First-principles data

GGA-PBEsol run on Ba2Zn2PBiO (space group Cm) finished: volume per atom = 23.6 Å3/atom
GGA-PBEsol run on Sr2Mg2ZnAg3Si4 (space group Cm) finished: volume per atom = 19.9 Å3/atom
GGA-PBEsol run on Co2Pt5Ge3Si5 (space group R3m) finished: volume per atom = 15.8 Å3/atom
r2SCAN+rVV10 run on CdInAlTe4 (space group I-4) finished: volume per atom = 33.7 Å3/atom